Within PBEsol with ACBN0's U's, CuCsO (space group Cmcm) is found to have a ⟨U_p⟩ (ACBN0, most electronegative anion) of 2.8 eV.